Au2Pd3La in P6/mmm, no. 191 was studied in HISS, where its calculated band gap equals 0.00 eV.

Within HSE06, UHBr2 in P63/mmc, no. 194 is found to have a calculated band gap of 2.18 eV.

ZrLi2GeO in P4/mmm, no. 123 was studied in HSE06, where its calculated band gap equals 0.00 eV.

Within HSE06, TiIn3Sc3S8 in R-3m, no. 166 is found to have a calculated band gap of 0.32 eV.

Ni20Sc3P6 in Fm-3m, no. 225 was studied in r2SCAN, where its calculated band gap equals 0.00 eV.

Within r²SCAN+rVV10, AlHgCl5 in P-1, no. 2 is found to have a calculated band gap of 2.56 eV.

Sn2LiNa3O6 in C2/m, no. 12 was studied in HSE06, where its calculated band gap equals 4.49 eV.

Within HSE06, CuAgTl2F8 in P-1, no. 2 is found to have a calculated band gap of 0.00 eV.

Al2In2PAs3 in P-4m2, no. 115 (-1% biaxial strain in the (110) plane) was studied in HSE06, where its calculated band gap equals 1.68 eV.

B3 BeSe (+2.4% biaxial strain in the (111) plane) was studied in HSE06, where its calculated band gap equals 3.43 eV. In experiments on unstrained BeSe (F-43m), the band gap is 4.0 eV.

Within r²SCAN+rVV10, Au2Na8Te5Br2Cl28 in P-1, no. 2 is found to have a calculated band gap of 2.53 eV.

Within r2SCAN, In6Pd4Ca in P-6m2, no. 187 is found to have a calculated band gap of 0.00 eV.

cubic Cs2NaAlF6 in Fm-3m (-2% biaxial strain in the (001) plane) was studied in DD-r²SCANH, where its calculated band gap equals 12.49 eV.

Cr2Te2ICl in Pmm2, no. 25 was studied in HSE06, where its calculated band gap equals 0.00 eV.

Ir4Ru5 (100) in I4/mmm, no. 139 (4.0 Å film) was studied in r2SCAN, where its calculated band gap equals 0.00 eV.

InAl4N2Sb3 in R3m was studied in HSEsol, where its calculated band gap equals 0.00 eV.

Within r2SCAN, Al2RhMg3Y3 in P-62m, no. 189 is found to have a calculated band gap of 0.00 eV.

Ag3Sb in Pmmn, no. 59 was studied in MS0, where its calculated band gap equals 0.00 eV. Experiment gives Ag3Sb (phase not stated) a band gap of 0 eV (metallic, no gap).

Within HSE06, KF2 in C2, no. 5 is found to have a calculated band gap of 4.35 eV.

ZrCu2P2 in P-3m1, no. 164 (on the lattice of Cu2ZrAs2) was studied in HSE06, where its calculated band gap equals 0.00 eV.

NbPtAg3Pd in Pm (Amm2 order) was studied in r2SCAN, where its calculated band gap equals 0.00 eV.

Within HISS, BiLaMg2O6 in R-3, no. 148 is found to have a calculated band gap of 4.75 eV.

Ga2Sn5ZrO2 in Amm2, no. 38 was studied in TM, where its calculated band gap equals 0.00 eV.

Li6NI3 in I4/m, no. 87 was studied in HSE06, where its calculated band gap equals 3.59 eV.